{"formula": "Sr3CeS7", "sg": "Imm2", "xc": "r2SCAN+rVV10 shifted to the HSE06 gap", "calculated blueshift of the absorption onset from the bandgap [eV]": 0.08, "direct absorption onset at α = 10 μm⁻¹ [eV]": 2.25, "linear absorption coefficient (direct transitions, 589 nm) [per μm]": 2.5, "ideal solar cell efficiency for a 0.5 μm thick absorber with direct absorption only [%]": 20.5}
{"formula": "K6GaAs3", "sg": "P21/m", "xc": "r2SCAN+rVV10 shifted to the HSE06 gap", "calculated blueshift of the absorption onset from the bandgap [eV]": 0.28, "direct absorption onset at α = 10 μm⁻¹ [eV]": 1.97, "linear absorption coefficient (direct transitions, 589 nm) [per μm]": 13, "ideal solar cell efficiency for a 0.5 μm thick absorber with direct absorption only [%]": 24.3}
{"formula": "RbLuFeS3", "sg": "P21/m", "xc": "r2SCAN+rVV10 shifted to the HSE06 gap", "calculated blueshift of the absorption onset from the bandgap [eV]": 0.00, "direct absorption onset at α = 10 μm⁻¹ [eV]": 1.91, "linear absorption coefficient (direct transitions, 589 nm) [per μm]": 1.4, "ideal solar cell efficiency for a 0.5 μm thick absorber with direct absorption only [%]": 22.7}
{"formula": "CeGdZn2As2O2", "sg": "P4mm", "xc": "r2SCAN shifted to the HSE06 gap", "calculated blueshift of the absorption onset from the bandgap [eV]": 0.01, "direct absorption onset at α = 10 μm⁻¹ [eV]": 3.63, "linear absorption coefficient (direct transitions, 589 nm) [per μm]": 0.79, "ideal solar cell efficiency for a 0.5 μm thick absorber with direct absorption only [%]": 24.5}